Calculated properties

Q: What does r2SCAN+rVV10 give for MoLa3S6 in P21/m?
A: The cell volume per atom is 22.6 A^3/atom.

Task: estimate the DFT-r2SCAN result for WTa2Si in P42/nbc.
Answer: density 14.79 g/cm³, energy above the convex hull of competing phases 96 meV per atom, cohesive energy per atom 7.52 eV per atom and DOS at E_F 0.32 per eV per atom

Task: estimate the r2SCAN+rVV10 result for UPdTlSe3 in Cmcm.
Answer: largest sphere-integrated spin magnetisation 1.68 Bohr magnetons

Q: What does DFT-r2SCAN give for PdCeF6 in P-31c?
A: The energy separation to the next valence band of the same spin is 0.00 eV.